Calculated properties

With PBE+U, we obtain for Ba3Cr2WO9 [P63/mmc] a cell volume (30 atoms) of 412.8 Å³.

With PBE, we obtain for TiYSi [P4/nmm] a cell volume (Z = 2) of 123.7 Å³.

With r2SCAN, we obtain for rock-salt CaO [Fm3̄m] a cell volume of 111.0 Å³ and a number of atoms in the cell of 8.

Calculations on NbTi₅Mg₄O₁₆ [P1] with r2SCANh yield a cell volume of 287.3 Å³ and a number of atoms in the cell of 26.